Calculated properties

compound  space group  case  functional  remark  result  observed
hexagonal Li$_8$CoO$_6$  P6$_3$cm  300 K  r2SCAN+U  -  3rd-order/2nd-order force ratio in percent for thermal displacements with classical statistics 24; four-phonon scattering as a percentage of all scattering of heat-carrying phonons 5; percentage of lattice thermal conductivity from wave-like tunnelling 11  -
hexagonal LaCl$_3$  P6$_3$/m  -  r2SCAN+rVV10  -  phonon cutoff frequency 258 1/cm; mean phonon frequency 159 1/cm; T$_D$ derived from the average phonon frequency 306 K; largest gap in the vibrational density of states (VDOS) 8 1/cm; ZPE 29.6 meV/atom; c$_V$(298 K) 0.385 J/g·K  Debye temperature = 119 K (calorimetric, from data below 20 K, adiabatic calorimetry)
monoclinic Ca$_4$EuO(BO$_3$)$_3$  Cm  -  r2SCAN and HSE06  -  longitudinal piezoelectric e constant maximised over direction 1.05 C m⁻²; largest longitudinal piezoelectric modulus d 9.7 pC/N; highest piezoelectric d constant for shear deformation 18.4 pC/N; magnitude of the hydrostatic piezoelectric strain constant 3.6 pC/N; highest longitudinal piezoelectric coefficient g 87.3 mV m/N; maximum thickness-mode electromechanical coupling coefficient k_t² 6.3 %  -
CdMn7O12  Im-3  -  r2SCAN+U  -  interband imaginary permittivity ε″ at 0.5 eV 7.7; interband imaginary permittivity ε″ at 0.75 eV 8.8; interband imaginary permittivity ε″ at 1 eV 7.7; interband imaginary permittivity ε″ at 1.25 eV 4.5; interband imaginary permittivity ε″ at 1.5 eV 2.6; interband imaginary permittivity ε″ at 2 eV 2.6  -
tetragonal Sr$_4$SnSe$_5$  I4  (110) facet, outermost layer SrSe, subsurface SrSe, SrSe and SrSe, from the bulk band edges  r2SCAN+rVV10  -  surface electron affinity χ 2.01 eV  -
rhombohedral LaScAu$_4$Al$_2$  R-3m  -  r2SCAN  -  density of states at the Fermi energy 0.49 per eV per atom  -
monoclinic Zr$_6$C$_5$O  C2/m  -  r2SCAN  -  d$_{NN}$(Zr–C) 2.29 Å; d$_{NN}$(Zr–O) 2.39 Å  -
trigonal Rb$_3$CaZn$_2$F$_9$  P-3m1  -  r2SCAN shifted to the HSE06 gap  -  threshold energy for direct absorption of 1 per micrometer 7.97 eV; calculated absorption onset relative to the band gap 0.62 eV; threshold energy for direct absorption of 10 per micrometer 8.90 eV; α$_{dir}$(589 nm) 0.00 per μm; η$_{max}$ of an ideal 0.5 μm thick solar cell (direct transitions only) 0.0 %  -
Fe3Pt13  Amm2  -  r2SCAN  -  magnetic moment per atom 0.95 μ_B/atom  -
hexagonal AuCu  P-6m2  -  vdW-DF2  -  basal-plane ρλ 9.006 10⁻¹⁶ Ω m²; out-of-plane (c-axis) ρλ product 9.445 10⁻¹⁶ Ω m²  -
RhCo5Ni  R3m  -  PBEsol  -  density of electronic states g(E) within roughly 0.2 eV on either side of the Fermi level 1.201 states/eV per atom; degree of spin polarisation around E$_F$ -47.83 %; largest on-site spin moment 1.792 μB  -
delafossite PtCoO$_2$(0001) on a monoclinic ScTaO$_4$(110) substrate  -  -  r2SCAN+rVV10  this method failed a lab check: work of separation  interfacial work of separation 2.30 J/m^2  -
rhombohedral ordered Sn$_{0.75}$Ge$_{0.25}$Te  R3m  -  r2SCAN  -  bulk modulus B$_0$ 30 GPa  -
monoclinic CsSiHTeSe  Cm  -  r2SCAN+rVV10 shifted to the HSE06 gap  -  refractive index at 589 nm at 31° to the c axis 2.05; refractive index for 589 nm light polarised at an angle of 55° to the a-axis 2.44; index of refraction along b at a wavelength of 589 nm 2.88  -
Ti6FeP2  P-62m  -  r2SCAN  With all its spins parallel, the crystal lies 2.4 meV per spin above this order in r2SCAN, which is far more than in the model. So its spins don't follow the model, and none of these values can be relied on  average spin moment per Fe atom including induced moments 0.40 μB  -
orthorhombic Ru$_3$GaAl$_2$  Cmmm  -  r2SCAN  -  average Bader volume of Ru 19.7 Å3; average Bader volume of Ga 10.9 Å3; average Bader volume of Al 5.0 Å3  -